K2EuNb5O15 [Pbam] by r²SCAN => energy above the convex hull 4 meV per atom, atomization energy per atom 6.33 eV per atom, crystal density 5.02 g/cm^3
Sn3MgTe4 [Pm-3m] by r2SCAN+rVV10 => magnetization M 0.00 μ_B/atom
La4Co2In5 [P2/m] by r²SCAN => mean Bader atomic volume of lanthanum 24.3 Å³, mean Bader atomic volume of cobalt 20.4 Å³, mean Bader atomic volume of indium 31.4 Å³
TiSe [P-6m2] by PBEsol => largest normal-mode wavenumber at the simulation cell's Brillouin-zone center 315.5 cm⁻¹
Ga4AlNSb4 [R3m] by PET-OMAD-S (machine-learned potential) => volume 24.5 Å3/atom
ZnIrSr2C [P4/mmm] by r²SCAN => volume 23.2 Å3/atom
InBi3Se6 [P21/m] by r2SCAN+rVV10 => mean Bader atomic volume of bismuth 24.9 Å³, mean Bader atomic volume of indium 16.8 Å³, mean Bader atomic volume of selenium 32.2 Å³
CuMgLaP2 (11-20) surface [P3m1], CuMgLaP2 termination above CuMgLaP2 by r²SCAN => half the trace of the surface stress tensor (tensile positive) 0.5 N/m
MoErO4Cl [C2/m], O_{Cl} by r2SCAN with HSE06 band edges => zero-phonon line for hole capture in charge state -1 1.92 eV, classical barrier ΔEb for non-radiative hole capture in the -1 charge state 0.06 eV
Pd5Au2Zn2 [C2/m], (010) surface, 6.0 Å film by HISS => D(E) averaged from about 0.2 eV below to about 0.2 eV above EF 0.260 states/eV per atom
Au2MgCa3 [Immm] by r²SCAN => volume 26.4 Å3/atom
RhNi2Mo [Pmm2] by r²SCAN => real permittivity ε′ at 633 nm 6.5, ε2 at 633 nm 46
Ga2TeSe2 [Cc] by r2SCAN+rVV10 => bulk modulus 31.1 GPa
PuInK2O6 [Fm-3m] by r²SCAN => m*_DOS (electrons) 24 m₀, effective density of states in the conduction band at 300 K 2.9e+21 cm^-3, CB1–CB2 separation within the CBM spin channel 0.00 eV, effective hole mass 2.9 m₀, density of states effective mass of holes 5.8 m₀, effective density of states in the valence band at 300 K 3.5e+20 cm^-3
half-Heusler BiNiZr by r²SCAN => temperature coefficient of resistance (TCR) at 300 K 0.35 % per K, electrical resistivity at 77 K 10 μΩ cm, 300 K resistivity of a 8 nm line along the most conductive of the three axes 61 μΩ cm, current-weighted MFP at 300 K 2.6 nm, τ_Drude (300 K) 5.3 fs, Wiedemann–Franz estimate of κe at T = 300 K 14 W m⁻¹ K⁻¹
AcNdK2O4 [P2/m] by r²SCAN (remark: 4f levels left out) => energy above the convex hull 11 meV per atom, crystal density 5.63 g/cm^3, formation energy with SOC -2.782 eV per atom
InTaTi2 [P4/mmm] by r²SCAN => incompressibility 119 GPa
HfScSb [I4/mmm] by r²SCAN => Drude plasma energy ħΩ_p 3.55 eV, √⟨v_F²⟩ 3.42 ×10⁵ m/s, λ × ρ0 14.6 ×10⁻¹⁶ Ω m², minimum plasma energy ħω_p 2.85 eV, maximum plasma frequency 3.85 eV, resistivity–mean free path product along the best axis 12.7 ×10⁻¹⁶ Ω m²
InAgScY [F-43m] by r²SCAN => interband imaginary permittivity ε″ at 3 eV 12, interband imaginary permittivity ε″ at 5 eV 8.7
CuAgAuY3Mg3 [P3], neutral B_{i}, 27-atom cell, from the pure elements by r2SCAN+D3(BJ) => formation energy E_f 0.85 eV
Pt(110)–monolayer ZrS2 interface by r2SCAN+rVV10 (remark: the sheet didn't stay whole) => unrelaxed W_sep 1.922 J m⁻², vertical distance between the monolayer and the surface 1.98 angstrom, work function Φ of the contact 5.401 eV
CuIr5Mg2B2 [P4/mbm] by r²SCAN => Vzz at the Mg nucleus -0.44 ×10²¹ V/m², magnitude of e²qQ/h at the Mg site 2.13 MHz, highest-frequency Mg NQR line 0.638 MHz, Vzz at the Cu nucleus 1.27 ×10²¹ V/m², EFG asymmetry parameter η at the Cu site 0.00
MnTe2S6 [C2/m] by r2SCAN+rVV10 => ΔE to next VB (same spin) 0.46 eV
Mg2Rh5BeB2 [P4/mbm] by r²SCAN => single-crystal elastic constant C11 323 GPa, single-crystal elastic constant C12 155 GPa, single-crystal elastic constant C13 107 GPa, single-crystal elastic constant C33 415 GPa, single-crystal elastic constant C44 78.7 GPa, single-crystal elastic constant C66 113 GPa